crystal & symmetry & theory & remark & result \\
\hline
Sr$_{3}$GeO$_{5}$ & P$\bar{4}$3m, cubic & rigid-ion Morse (force field) & - & volume of the unit cell (Z = 1) 156.3 Å³ \\
Rh$_{4}$Bi$_{4}$SeS$_{3}$ & R3, rhombohedral & PET-OMat-S+D3(BJ) (machine-learned potential) & - & unit cell volume (hexagonal axes) 709.1 Å³; number of formula units Z 3 \\
VNb$_{2}$ & I4/mmm, tetragonal & optB88-vdW & - & cell volume 99.44 Å³; number of atoms in the cell 6 \\
MnPt$_{5}$Zn$_{4}$ & P4/mmm, tetragonal & r2SCAN+rVV10 & - & volume of the unit cell 141.3 Å³; number of formula units Z 1 \\
La$_{2}$AsSb & C2/m, monoclinic & SevenNet-l3i5 (machine-learned potential) & - & unit cell volume 259.5 Å³; number of atoms in the cell 8; volume per atom 32.44 Å³ \\
Li$_{6}$ZrSn & Amm2, orthorhombic & DFT-PBEsol & - & conventional cell volume 305.7 Å³; number of atoms in the cell 16; volume per atom 19.11 Å³ \\
LaPd3Sn & Imma & PET-MAD-S 1.6 (machine-learned potential) & - & volume of the unit cell 414.1 Å³; number of atoms in the cell 20 \\
Mg$_{2}$ZnO$_{3}$ & P4/nmm, tetragonal & DFT-PBEsol & - & unit-cell volume (12 atoms) 113.8 Å³ \\
YbMn2Ge2 & I4/mmm & DFT-PBEsol & not the ground state & conventional cell volume 161.1 Å³; number of formula units Z 2 \\
YAl4B & P6/mmm & DFT-PBE & - & volume of the unit cell 199.0 Å³; number of formula units Z 2 \\
Ba$_{2}$SrO$_{3}$ & P$\bar{3}$m1, trigonal & DFT-PBE & - & unit cell volume 123.5 Å³; number of formula units Z 1; volume per atom 20.58 Å³ \\
C6H7Br2NO & P21/c & r2SCAN+rVV10 & - & unit-cell volume 822.8 Å³; number of atoms in the cell 68 \\
MgVPO$_{6}$ & Cm, monoclinic & PET-OMat-S (machine-learned potential) & - & conventional cell volume 229.7 Å³; number of formula units Z 2; volume per atom 12.76 Å³ \\
Zr$_{8}$Ga$_{4}$B$_{3}$C & R$\bar{3}$m, rhombohedral & PET-OMAD-S (machine-learned potential) & - & volume of the conventional unit cell (hexagonal axes) 821.9 Å³; number of formula units Z 3; volume per atom 17.12 Å³ \\
CoPt$_{2}$IrO$_{6}$ & Imma, orthorhombic & r2SCAN+U & - & volume of the unit cell 445.2 Å³; number of formula units Z 4 \\
La$_{2}$O$_{2}$Te & Amm2, orthorhombic & DFT-r2SCAN & - & cell volume V (10 atoms) 240.6 Å³ \\